Calculations on ordered CoNiAs₀.₂₅P₀.₇₅ [I4mm] with MACE-MPA-0 (machine-learned potential) yield a conventional cell volume of 277.1 Å³ and a number of atoms in the cell of 24.

With DFT (r2SCAN), we obtain for LuCmO₃ [Cm] a conventional cell volume of 424.2 Å³, a number of atoms in the cell of 30 and a volume per atom of 14.14 Å³.

Calculations on Na2MgMnF6 [P21/c] with r2SCAN+U yield a conventional cell volume of 237.2 Å³ and a number of formula units Z of 2.

With DFT (r2SCAN), we obtain for LiNiGa6 [P4/mmm] a conventional cell volume (8 atoms) of 136.6 Å³.

With vdW-DF-cx, we obtain for ordered In₀.₅Ga₀.₂₅Al₀.₂₅Sb [P4̄m2] a conventional cell volume of 260.4 Å³ and a number of atoms in the cell of 8.

Calculations on TiWCoAl5 [P4/mmm] with SevenNet-l3i5 (machine-learned potential) yield a conventional cell volume of 117.1 Å³, a number of atoms in the cell of 8 and a volume per atom of 14.64 Å³.

Calculations on MgCdTe₂ (magnesium cadmium telluride) [P4̄m2] with DFT-PBEsol yield a conventional cell volume of 135.2 Å³ and a number of formula units Z of 1.

Calculations on Ti₂CoCu intermetallic [P4/mmm] with DFT (r2SCAN) yield a conventional cell volume of 55.56 Å³, a number of formula units Z of 1 and a volume per atom of 13.89 Å³.

Calculations on O₂Si [Pna2₁] with rigid-ion Morse (force field) (remark: doubtful) yield a conventional cell volume (12 atoms) of 181.5 Å³.

Calculations on SrAg4Sn [F-43m] with DFT (r2SCAN) yield a conventional cell volume of 515.5 Å³ and a number of formula units Z of 4.

With r2SCAN+rVV10, we obtain for Cs₂AgAuCl₆ (cesium silver gold chloride) [Fm3̄m] a conventional cell volume (Z = 4) of 1066 Å³ and a volume per atom of 26.65 Å³.

With DFT (r2SCAN), we obtain for LiGaSiTe4 [I-4] a conventional cell volume of 434.3 Å³, a number of atoms in the cell of 14 and a volume per atom of 31.02 Å³.

Calculations on ordered Al₀.₆Ga₀.₄P₀.₂As₀.₈ [Imm2] with PET-OMat-S (machine-learned potential) yield a conventional cell volume of 461.1 Å³, a number of atoms in the cell of 20 and a volume per atom of 23.05 Å³.

With DFT (r2SCAN), we obtain for KAgTa2Si4O14 [P21] a conventional cell volume of 570.2 Å³ and a number of atoms in the cell of 44.

With DFT-PBEsol, we obtain for HfNi₃ intermetallic [R3̄m] a conventional cell volume (hexagonal axes) of 447.7 Å³ and a number of atoms in the cell of 36.

With hybrid DFT (HSE06), we obtain for RaMgPH [P3m1] a conventional cell volume of 90.57 Å³, a number of formula units Z of 1 and a volume per atom of 22.64 Å³.

With SevenNet-0 (machine-learned potential), we obtain for ordered HgSe₀.₅Te₀.₅ [P3m1] a conventional cell volume (4 atoms) of 136.0 Å³.

With DFT (r2SCAN), we obtain for Ga₂MgN₄Si [Pmn2₁] a conventional cell volume (16 atoms) of 175.5 Å³.

With SevenNet-l3i5+D3(BJ) (machine-learned potential), we obtain for Ba₂SrTi₃O₉ (barium strontium titanium oxide) [P4mm] a conventional cell volume of 190.8 Å³ and a number of formula units Z of 1.

With DFT (r2SCAN), we obtain for CFe₆N₂ [C2/m] a conventional cell volume (18 atoms) of 179.6 Å³.

With PET-OMAD-S (machine-learned potential), we obtain for Hf₃ZrTa₂N₆ (hafnium zirconium tantalum nitride) [C2] a conventional cell volume of 265.5 Å³ and a number of formula units Z of 2.

Calculations on Pb₂SSe₄Te₃Zn₆ [Fmm2] with hybrid DFT (HSE06) yield a conventional cell volume of 1806 Å³ and a number of formula units Z of 4.

With r2SCAN+rVV10, we obtain for Ag3VTe4 [P-43m] a conventional cell volume of 252.0 Å³ and a number of formula units Z of 1.

With DFT (r2SCAN), we obtain for YbAuGaAl₂ intermetallic [I4mm] a conventional cell volume (Z = 2) of 192.7 Å³ and a volume per atom of 19.27 Å³.

With PBE+U, we obtain for Gd₂Ag₂Ge₃ (gadolinium silver germanide) [P2₁/m] a conventional cell volume (14 atoms) of 295.8 Å³.

With WC, we obtain for TiMnSb (titanium manganese antimonide) [P4/nmm] a conventional cell volume (6 atoms) of 101.6 Å³.

Calculations on Tl2TiO3 [Cmcm] with r2SCAN+rVV10 yield a conventional cell volume of 416.9 Å³ and a number of formula units Z of 4.

With DFT (r2SCAN), we obtain for Sn₄NbO₆ (tin niobium oxide) [P2₁2₁2] a conventional cell volume of 909.9 Å³, a number of atoms in the cell of 44 and a volume per atom of 20.68 Å³.

With hybrid DFT (HSE06), we obtain for Cs₂InScS₄ (cesium indium scandium sulfide) [P3̄m1] a conventional cell volume (Z = 1) of 210.6 Å³.

With DFT (r2SCAN), we obtain for Ga2IrO6 [Pnnm] a conventional cell volume (Z = 2) of 193.0 Å³ and a volume per atom of 10.72 Å³.

With DFT (r2SCAN), we obtain for CoRu₃ intermetallic [P3̄m1] a conventional cell volume of 103.6 Å³, a number of formula units Z of 2 and a volume per atom of 12.95 Å³.

Calculations on ClHK₂O [P2₁/m] with MACE-MPA-0 (machine-learned potential) yield a conventional cell volume (10 atoms) of 220.0 Å³.